Calculated properties

Q: What does DFT-LDA give for CsVCl6 (space group F-43m)?
A: The unit cell volume (Z = 4) is 830.0 Å³.